First-principles data

ThPuH₅ (P4/mmm)
functional: DFT (r2SCAN)
unit cell volume: 79.80 Å³
number of formula units Z: 1

In₄AlGaP₄As₂ (C222)
functional: GFN1-xTB (tight binding)
unit cell volume (Z = 2): 598.9 Å³

rhodium germanide (RhGe) (P2₁/c)
functional: DFT (r2SCAN)
unit cell volume: 120.7 Å³
number of formula units Z: 4
volume per atom: 15.09 Å³

HgAu2O2 (P41212)
functional: r²SCAN+rVV10
unit cell volume: 321.0 Å³
number of atoms in the cell: 20

Ca₄₈Ge₇BO₆₄ (Fm3̄m)
functional: DFT (r2SCAN)
unit cell volume: 6614 Å³
number of atoms in the cell: 480
volume per atom: 13.78 Å³

La₂NiSi₃ (P6̄m2)
functional: PET-OMat-S (machine-learned potential)
unit cell volume (6 atoms): 126.1 Å³

Bi₂MoO₅ (C2/m)
functional: r²SCAN+rVV10
unit cell volume: 465.9 Å³
number of formula units Z: 4
volume per atom: 14.56 Å³

PI3 (R-3)
functional: DFT (LDA)
unit cell volume (hexagonal axes, Z = 6): 776.7 Å³

SrCa3S4 (R-3m)
functional: SevenNet-0 (machine-learned potential)
unit cell volume (hexagonal axes): 586.0 Å³
number of formula units Z: 3

RuNi₃ (Pm3̄m)
functional: DFT (r2SCAN)
unit cell volume (4 atoms): 45.11 Å³
volume per atom: 11.28 Å³

Al2InGa5As8 (Cm)
functional: MACE-MPA-0 (machine-learned potential)
unit cell volume: 776.8 Å³
number of atoms in the cell: 32

Au₂Cu₃NiSn₂ (Pm)
functional: DFT (PBE)
unit cell volume: 128.1 Å³
number of atoms in the cell: 8

TiNbRu (I4mm)
functional: mBEEF
unit cell volume (6 atoms): 93.44 Å³

PbSeS (P2/m)
functional: DFT (PBEsol)
unit cell volume (Z = 2): 173.1 Å³
volume per atom: 28.85 Å³

VRu3 (Pm-3m)
functional: MACE-MPA-0 (machine-learned potential)
unit cell volume (4 atoms): 55.18 Å³

Ba2RuAlO6 (Fm-3m)
functional: DFT (r2SCAN)
remark: not the ground state
unit cell volume (40 atoms): 492.6 Å³
volume per atom: 12.31 Å³

Zr₆C₅N (P3̄m1)
functional: SevenNet-0 (machine-learned potential)
unit cell volume: 156.4 Å³
number of formula units Z: 1

tantalum arsenide (TaAs) (P6₃/mmc)
functional: DFT (r2SCAN)
unit cell volume (Z = 2): 69.12 Å³

Rb₃(SH)₂(SeH) (P2₁/m)
functional: r²SCAN+rVV10
unit cell volume (Z = 2): 475.7 Å³
volume per atom: 26.43 Å³

Hf₃TiO₈ (P4̄3m)
functional: DFT (PBE)
unit cell volume: 130.3 Å³
number of formula units Z: 1

RbTlAu₂I₄ (I422)
functional: r²SCAN+rVV10
unit cell volume: 607.8 Å³
number of formula units Z: 2
volume per atom: 37.99 Å³

Cr₂TaNbC₄ (P2/m)
functional: hybrid DFT (HSE06)
unit cell volume: 81.60 Å³
number of formula units Z: 1

Li₃Ta₃B₈ (R3̄m)
functional: DFT (r2SCAN)
unit cell volume (hexagonal axes, 42 atoms): 455.3 Å³
volume per atom: 10.84 Å³

RbLiLa₂S₄ (Cmcm)
functional: r²SCAN+rVV10
unit cell volume: 863.7 Å³
number of formula units Z: 4

TiPdSb (F-43m)
functional: DFT (r2SCAN)
unit cell volume (Z = 4): 241.3 Å³
volume per atom: 20.11 Å³

Ta₂NbC₃ (I4/mmm)
functional: DFT (r2SCAN)
unit cell volume: 134.2 Å³
number of formula units Z: 2

ordered Sc₀.₄Ga₀.₄Al₀.₂N (R3m)
functional: r²SCAN+D3(BJ)
unit cell volume (hexagonal axes, 30 atoms): 295.4 Å³

Ca3Ag4Al7 (C2/m)
functional: DFT (r2SCAN)
unit cell volume: 558.9 Å³
number of atoms in the cell: 28

MgYGa (P6̄2m)
functional: DFT (PBEsol)
unit cell volume: 197.1 Å³
number of atoms in the cell: 9

Ga₃Sb₃Te₄Se₂ (P1̄)
functional: N12
unit cell volume (Z = 1): 327.0 Å³

Ta2NiAl3 (P63/mmc)
functional: SOGGA
unit cell volume (Z = 2): 172.8 Å³

Ti₂Zr₂O (P4/mmm)
functional: BEEF-vdW
unit cell volume: 84.27 Å³
number of formula units Z: 1